First-principles data

1. TaCo3In2 in P4/mmm: r²SCAN number of electrons in occupied 5d states per Ta atom 4.0, barycentre of the filled part of the Ta 5d band referenced to the Fermi energy -3.29 eV, number of electrons in occupied 3d states per Co atom 7.9, barycentre of the filled part of the Co 3d band referenced to the Fermi energy -2.17 eV, number of electrons in occupied 5s states per In atom 1.1, barycentre of the filled part of the In 5s band referenced to the Fermi energy -6.70 eV
2. GeTaTe4 in Cmc21: r²SCAN+rVV10 number of electrons in occupied 4s states per Ge atom 1.6, barycentre of the filled part of the Ge 4s band referenced to the Fermi energy -8.72 eV, number of electrons in occupied 4p states per Ge atom 2.5, number of electrons in occupied 5d states per Ta atom 4.0, barycentre of the filled part of the Ta 5d band referenced to the Fermi energy -3.06 eV, number of electrons in occupied 5s states per Te atom 1.8
3. GdGeSbO6 in P312: r²SCAN number of electrons in occupied 5d states per Gd atom 1.0, centre of gravity of the occupied Gd 5d states with respect to the top of the valence band -2.51 eV, number of electrons in occupied 4f states per Gd atom 7.1, centre of gravity of the occupied Gd 4f states with respect to the top of the valence band -2.18 eV, number of electrons in occupied 4s states per Ge atom 0.6, centre of gravity of the occupied Ge 4s states with respect to the top of the valence band -6.95 eV
4. PdZnAl in I4mm: r²SCAN number of electrons in occupied 4d states per Pd atom 9.4, barycentre of the filled part of the Pd 4d band referenced to the Fermi energy -3.88 eV, number of electrons in occupied 3d states per Zn atom 9.9, barycentre of the filled part of the Zn 3d band referenced to the Fermi energy -7.81 eV, number of electrons in occupied 3p states per Al atom 2.6, barycentre of the filled part of the Al 3p band referenced to the Fermi energy -4.14 eV
5. Nb3Fe8Pt in P3m1: r²SCAN number of electrons in occupied 4d states per Nb atom 4.3, barycentre of the filled part of the Nb 4d band referenced to the Fermi energy -2.56 eV, number of electrons in occupied 3d states per Fe atom 6.7, barycentre of the filled part of the Fe 3d band referenced to the Fermi energy -2.64 eV, number of electrons in occupied 5d states per Pt atom 8.9, barycentre of the filled part of the Pt 5d band referenced to the Fermi energy -3.87 eV
6. BaSr2LaIn4 in R-3m: r²SCAN number of electrons in occupied 5s states per In atom 1.5, barycentre of the filled part of the In 5s band referenced to the Fermi energy -5.21 eV, number of electrons in occupied 5p states per In atom 2.5, barycentre of the filled part of the In 5p band referenced to the Fermi energy -1.27 eV
7. V3Mo2Al in P4/mmm: r²SCAN number of electrons in occupied 3d states per V atom 3.9, barycentre of the filled part of the V 3d band referenced to the Fermi energy -1.82 eV, number of electrons in occupied 4d states per Mo atom 5.4, barycentre of the filled part of the Mo 4d band referenced to the Fermi energy -2.32 eV, number of electrons in occupied 3p states per Al atom 2.5, barycentre of the filled part of the Al 3p band referenced to the Fermi energy -3.08 eV
8. FePt3Al in C2/c: r²SCAN number of electrons in occupied 3d states per Fe atom 6.4, barycentre of the filled part of the Fe 3d band referenced to the Fermi energy -3.96 eV, number of electrons in occupied 5d states per Pt atom 9.0, barycentre of the filled part of the Pt 5d band referenced to the Fermi energy -3.76 eV, number of electrons in occupied 3p states per Al atom 2.4, barycentre of the filled part of the Al 3p band referenced to the Fermi energy -4.73 eV